Computed values

hybrid DFT (HSE06) gives NiTiO3 in R32 (R32 order with 88% unlike pairs) (remark: not the ground state; doubtful: it includes the strain energy of another functional's geometry) an energy relative to the R-3 order with 25% unlike pairs of 46.69 meV/atom.